Simulation summary

We ran mBEEF on Co₂Zr₃Sc₂ (P1̄, no. 2) and found that its electronic DOS in a window of about ±0.4 eV centered on the Fermi energy is 1.105 states/eV per atom.
When MoSe2 (Pa-3) is calculated with PBEsol, the electronic DOS in a window of about ±0.4 eV centered on the Fermi energy is 0.620 states/eV per atom, the spin polarisation in the vicinity of the Fermi level is -12.38 %, the highest Gamma-point phonon wavenumber of the calculated cell is 220.8 cm⁻¹ and the max. atomic spin moment m_s is 1.536 Bohr magnetons.
When a Zn substitutional on Al (ZnAl) in Al₂Ni₃Sr (P6/mmm, no. 191) (site fraction 1/12) is calculated with PBEsol, the electronic DOS in a window of about ±0.4 eV centered on the Fermi energy is 0.455 states/eV per atom.
We ran LDA (VWN) on S substituting for O (next to 2 Al and 1 Pt) in PtAlO4 (I41md) (1 in 16) and found that its electronic DOS in a window of about ±0.4 eV centered on the Fermi energy is 0.426 states/eV per atom.